DFT results

Q: What does DFT (r2SCAN) give for CsBi(SO₄)₂ (space group R3̄)?
A: The electron mass (in the ab plane) is 0.98 m_e and the electron mass (along c) is 2.0 m_e.

Q: What does r2SCAN+U give for Co3U2O8 (space group Pnnm)?
A: The electron mass (along a) is 3.4 m_e and the electron mass (along c) is 16 m_e.

Q: What does r2SCAN+U+rVV10 give for Ti₃PoCl₇ (space group P3m1)?
A: The electron mass (in the ab plane) is 3.8 m_e and the electron mass (along c) is 24 m_e.

Q: What does r2SCAN+U give for Na₂MgMnO₄ (space group P2/m)?
A: The electron mass (along b) is 1.0 m_e, the electron mass (at 2° from [101]) is 2.1 m_e and the electron mass (at 2° from [10−1]) is 14 m_e.

Q: What does r2SCAN+rVV10 give for C₉H₁₁FN₂O₅ (space group P2₁)?
A: The electron mass (along b) is 3.0 m_e and the electron mass (along a) is 6.3 m_e.

Q: What does DFT (r2SCAN) give for Cs2BrClF8 (space group Immm)?
A: The electron mass (along c) is 9.5 m_e, the electron mass (along b) is 23 m_e and the electron mass (along a) is 29 m_e.

Q: What does r2SCAN+rVV10 give for K₃Tm₂ScSe₆ (space group C2/m)?
A: The electron mass (along b) is 0.54 m_e, the electron mass (at 3° from a) is 0.56 m_e and the electron mass (at 3° from the normal to the ab plane) is 0.94 m_e.

Task: estimate the r2SCAN+rVV10 result for TlScSe2 (space group P63/mmc).
Answer: electron mass (in the ab plane) 0.80 m_e and electron mass (along c) 2.5 m_e

Task: estimate the DFT (r2SCAN) result for Zr₃WN₆ (space group Cmc2₁).
Answer: electron mass (along c) 0.81 m_e, electron mass (along a) 0.91 m_e and electron mass (along b) 2.1 m_e

Q: What does DFT (r2SCAN) give for Zn3MoN4 (space group Pmn21)?
A: The electron mass (along c) is 1.4 m_e, the electron mass (along a) is 2.4 m_e and the electron mass (along b) is 2.7 m_e.

Task: estimate the DFT (r2SCAN) result for NaNd(SO₄)₂ (space group P1̄).
Answer: electron mass (at 25° from a) 1.8 m_e, electron mass (at 20° from [101]) 2.2 m_e and electron mass (at 21° from the normal to the ac plane) 3.8 m_e

Task: estimate the r2SCAN+rVV10 result for monoclinic TlGaSe₂ (space group C2/c).
Answer: electron mass (at 17° from c) 0.29 m_e, electron mass (at 17° from the normal to the bc plane) 0.41 m_e and electron mass (along b) 0.42 m_e

Q: What does r2SCAN+rVV10 give for C₆H₁₄ClNO (space group P2₁)?
A: The electron mass (at 7° from [10−1]) is 0.88 m_e, the electron mass (along b) is 1.4 m_e and the electron mass (at 23° from [101]) is 1.8 m_e.

Task: estimate the DFT (r2SCAN) result for Ba₂CuF₆ (space group C2/m).
Answer: electron mass (along b) 15 m_e

Task: estimate the DFT (r2SCAN) result for Tl₂Ag₂ZrS₄ (space group C2/m).
Answer: electron mass (along b) 0.31 m_e, electron mass (at 17° from c) 1.6 m_e and electron mass (at 17° from the normal to the bc plane) 5.0 m_e

Q: What does r2SCAN+rVV10 give for C13H11Cl2N2Sb (space group P21/m)?
A: The electron mass (along b) is 1.5 m_e, the electron mass (at 12° from c) is 5.5 m_e and the electron mass (at 12° from the normal to the bc plane) is 8.9 m_e.